First-principles data

Formula & Space group & Method & Result \\
\hline
InGeTe$_2$ & R-3m & PET-OMAD-S (machine-learned potential) & cell volume (hexagonal axes, Z = 3) 327.7 Å³ \\
Na$_2$Os$_4$O$_{19}$Se$_4$ & P-1 & DFT-r2SCAN & cell volume 381.6 Å³; number of formula units Z 1 \\
CoZr$_2$ & I4/mmm & PET-OMat-S (machine-learned potential) & cell volume (Z = 2) 110.0 Å³ \\
AsF6LiRb2 & Fm-3m, no. 225 & AM05 & cell volume 601.0 Å³; number of formula units Z 4; volume per atom 15.02 Å³ \\
HfPbS$_3$ & R-3 & DFT-PBEsol & cell volume (hexagonal axes, Z = 6) 734.4 Å³ \\
In$_2$CF$_2$ & P-3m1 & revTPSS & cell volume 66.19 Å³; number of formula units Z 1; volume per atom 13.24 Å³ \\
galena (PbS) & Fm-3m & DFT-PBE & cell volume 217.0 Å³; number of formula units Z 4 \\
K2Ti3O6 & P21/m & DFT-r2SCAN & cell volume (Z = 2) 290.2 Å³ \\
AlCoFe$_4$ & P4/mmm & DFT-PBEsol & cell volume (6 atoms) 66.38 Å³ \\
Sb2Te3 & R-3m & vdW-DF-C09 & cell volume (hexagonal axes, 15 atoms) 488.7 Å³; volume per atom 32.58 Å³ \\
CoGe$_2$TeO$_6$ & Fm-3m & DFT-PBE & cell volume 492.2 Å³; number of formula units Z 4; volume per atom 12.31 Å³ \\
Ba6InBiSb & P-6 & SevenNet-0 (machine-learned potential) & cell volume 405.5 Å³; number of atoms in the cell 9 \\
C2CoNi & Pm, no. 6 & PET-OMat-S (machine-learned potential) & cell volume 32.38 Å³; number of atoms in the cell 4 \\
V$_2$LuLaO$_8$ & I-4m2 & DFT-r2SCAN & cell volume 334.9 Å³; number of atoms in the cell 24 \\
AuCdCsSe$_2$ & Cmme & r2SCAN+rVV10 & cell volume (20 atoms) 602.0 Å³; volume per atom 30.10 Å³ \\
IrLaSi$_3$ & I4mm & DFT-PBE & cell volume 183.7 Å³; number of atoms in the cell 10; volume per atom 18.37 Å³ \\
In$_3$B$_3$N$_4$As$_2$ & Amm2 & SCAN+rVV10 & cell volume (24 atoms) 397.8 Å³ \\
Ni$_2$IrWGe$_2$ & P4mm & DFT-PBEsol & cell volume 79.33 Å³; number of formula units Z 1; volume per atom 13.22 Å³ \\
SnCsClI$_2$ & Pmmm & PET-OMAD-S (machine-learned potential) & cell volume 202.4 Å³; number of atoms in the cell 5 \\
CsLa2I5 & C2/m & r2SCAN+rVV10 & cell volume (16 atoms) 665.3 Å³ \\
SnNbS3 & P21/c & DFT-r2SCAN & cell volume 460.6 Å³; number of formula units Z 4 \\
MnBaOS & Cmcm & r2SCAN+rVV10 & cell volume 317.1 Å³; number of atoms in the cell 16; volume per atom 19.82 Å³ \\
CdLi$_2$Br$_4$ & P-42m & PBEsol+U+D3(BJ)-ATM & cell volume 185.1 Å³; number of formula units Z 1; volume per atom 26.44 Å³ \\
GeSiO$_4$ & C222$_1$ & DFT-PBEsol & cell volume 742.5 Å³; number of atoms in the cell 48; volume per atom 15.47 Å³ \\
tetragonal gadolinium dicarbide & - & r2SCAN+D4 & cell volume 86.04 Å³; number of atoms in the cell 6; volume per atom 14.34 Å³ \\
tungsten difluoride dioxide & Cmcm & SCAN+rVV10 & cell volume (Z = 4) 247.2 Å³; volume per atom 12.36 Å³ \\
Sn$_2$Ca$_6$NF & Fm-3m & PET-MAD-S 1.6 (machine-learned potential) & cell volume (40 atoms) 938.3 Å³ \\
Hf$_3$ZrO$_8$ & Cmmm & MACE-MPA-0 (machine-learned potential) & cell volume 309.3 Å³; number of formula units Z 2 \\
CdAg5Zn2 & I4/mmm & DFT-PBEsol & cell volume (Z = 2) 262.7 Å³; volume per atom 16.42 Å³ \\
Au$_4$Ag$_4$Ge & I4/mmm & DFT-HSE06 & cell volume (18 atoms) 316.1 Å³ \\
zinc-blende CdSe & F-43m & MACE-MPA-0 (machine-learned potential) & cell volume 242.4 Å³; number of atoms in the cell 8 \\
lanthanum yttrium oxide & P2$_1$/m & DFT-PBE & cell volume (10 atoms) 151.4 Å³ \\